* CuZnO(AsO4) (#58): r2SCAN meta-GGA effective electron mass in the a direction 5.0 m0, me* along c 5.9 m0, b-axis electron effective mass 31 m0
* Fr2TlZrOF5 (I4mm): r2SCAN meta-GGA effective mass of conduction electrons within the a–b plane 0.83 m0, me* along c 0.84 m0
* CuCoHfS4 (Imma): r2SCAN meta-GGA effective electron mass in the a direction 0.77 m0, b-axis electron effective mass 0.79 m0, me* along c 0.80 m0
* TlMgTiCl6 (Cc): r2SCAN+U+rVV10 b-axis electron effective mass 7.7 m0, electron mass 2° off the a-axis 13 m0, electron effective mass at 2° from c* 16 m0
* HfW2O8 (hafnium tungsten oxide) (#164): r2SCAN+rVV10 effective mass of conduction electrons within the a–b plane 0.68 m0, me* along c 4.6 m0
* Li6MgO4 (P42/nmc): r2SCAN meta-GGA effective mass of conduction electrons within the a–b plane 0.68 m0, me* along c 0.64 m0
* LiTlNpS3 (lithium thallium neptunium sulfide) (#63): r2SCAN meta-GGA me* along c 1.6 m0, effective electron mass in the a direction 3.7 m0
* Na2AgMnCl5 (sodium silver manganese chloride) (#36): r2SCAN+U me* along c 0.44 m0, effective electron mass in the a direction 0.46 m0, b-axis electron effective mass 0.48 m0
* CsPbTaO4 (cesium lead tantalum oxide) (#11): r2SCAN+rVV10 electron mass 7° off the a-axis 0.44 m0, b-axis electron effective mass 0.52 m0, electron effective mass at 7° from c* 2.4 m0
* FeSnWO6 (iron tin tungsten oxide) (#15): r2SCAN+U effective mass mn* for electrons 19° away from [101] 1.1 m0, effective mass mn* for electrons 12° away from [10−1] 2.0 m0, b-axis electron effective mass 2.3 m0
* Al2CrCl8 (aluminum chromium chloride) (#29): r2SCAN+U+rVV10 me* along c 14 m0, effective electron mass in the a direction 43 m0
* C6H6N2O2 (#14): r2SCAN+rVV10 effective mass of electrons normal to the (100) plane 0.61 m0, me* along c 3.6 m0, b-axis electron effective mass 11 m0
* Na3Pm2YSe6 (sodium promethium yttrium selenide) (#12): r2SCAN+rVV10 effective electron mass in the a direction 0.45 m0, b-axis electron effective mass 0.45 m0, out-of-plane (⊥ ab) electron effective mass m* 0.64 m0
* CsZnMnCl5 (cesium zinc manganese chloride) (#15): r2SCAN+U+rVV10 electron effective mass at 10° from c* 0.48 m0, b-axis electron effective mass 0.51 m0, electron mass 10° off the a-axis 0.64 m0
* SrRuO4 (strontium ruthenium oxide) (#141): r2SCAN meta-GGA effective mass of conduction electrons within the a–b plane 10 m0, me* along c 7.4 m0
* Mg2MnTiN4 (P2/m): r2SCAN meta-GGA b-axis electron effective mass 0.38 m0, effective mass of electrons in the [101] direction 0.58 m0
* C10H8Cl4O6Pb (#15): r2SCAN+rVV10 b-axis electron effective mass 2.6 m0, electron mass 11° off the a-axis 3.6 m0, electron effective mass at 11° from c* 18 m0
* AgMnBr3 (silver manganese bromide) (#12): r2SCAN+U+rVV10 electron mass 2° off the a-axis 0.31 m0, b-axis electron effective mass 0.32 m0, electron effective mass at 2° from c* 0.45 m0
* Cs2KScSb2 (Ibam): r2SCAN+rVV10 me* along c 2.6 m0, b-axis electron effective mass 4.5 m0, effective electron mass in the a direction 8.9 m0
* MgTiNi2Sb2 (magnesium titanium nickel antimonide) (#122): r2SCAN meta-GGA effective mass of conduction electrons within the a–b plane 0.75 m0, me* along c 8.3 m0
* RbNaCoBr4 (rubidium sodium cobalt bromide) (#11): r2SCAN+U+rVV10 electron effective mass me* at 3° from c 16 m0
* olivine LiInGeO4: r2SCAN meta-GGA effective electron mass in the a direction 0.32 m0, b-axis electron effective mass 0.36 m0, me* along c 0.37 m0
* C12H14O5S (#2): r2SCAN+rVV10 me* at 5° from b 4.2 m0, electron mass 20° off the a-axis 15 m0
* K3Na2SnP3 (potassium sodium tin phosphide) (#64): r2SCAN+rVV10 effective electron mass in the a direction 0.24 m0, me* along c 0.27 m0, b-axis electron effective mass 0.27 m0
* BaCeP2 (R-3m): r2SCAN+rVV10 effective mass of conduction electrons within the a–b plane 14 m0, me* along c 11 m0
* AgAl11O17 (Ama2): r2SCAN meta-GGA me* along c 0.68 m0, b-axis electron effective mass 0.73 m0, effective electron mass in the a direction 0.82 m0
* Ba8Ti3Nb4O24 (barium titanium niobium oxide) (#156): r2SCAN meta-GGA effective mass of conduction electrons within the a–b plane 1.1 m0
* AcBiV2O8 (actinium bismuth vanadium oxide) (#119): r2SCAN meta-GGA effective mass of conduction electrons within the a–b plane 3.9 m0, me* along c 0.79 m0
* K2Nd(NO3)5·2H2O (#43): r2SCAN meta-GGA effective electron mass in the a direction 9.9 m0, me* along c 30 m0
* TlTaTeO6 (#149): r2SCAN meta-GGA effective mass of conduction electrons within the a–b plane 0.50 m0, me* along c 2.5 m0
* Ba3NiSb2O9 (#186): r2SCAN+U effective mass of conduction electrons within the a–b plane 0.30 m0, me* along c 0.54 m0
* Fe2TcCl8 (iron technetium chloride) (#12): r2SCAN+U+rVV10 electron effective mass me* at 2° from c 14 m0, b-axis electron effective mass 18 m0